First-principles data

- SnAu₂BaTe₄ (space group #23): r²SCAN theoretical density 6.76 g/cm3, formation energy with respect to competing phases 17 meV/atom, crystal binding energy relative to isolated atoms 3.29 eV per atom
- amorphous Fe–Co–Al–B (49 at.% Fe, 27 at.% Co, 10 at.% Al and 14 at.% B): r²SCAN (remark: a learned potential made the glass; some cells are partly ordered) mass per unit volume 7.21 g/cm3
- ReCuO₄ (space group #63): r2SCAN+U+rVV10 theoretical density 6.50 g/cm3 [expt.: ReCuO4 (phase not stated): density 5.7 g/cm³]
- CuY₂Se (space group #166): r²SCAN theoretical density 5.59 g/cm3, formation energy with respect to competing phases 91 meV/atom, crystal binding energy relative to isolated atoms 4.73 eV per atom, DOS at the Fermi level 0.69 per eV per atom